DFT results

Within r2SCAN, Cu3Au-type SnNi3 is found to have a M_tot of 0.00 μB per formula unit.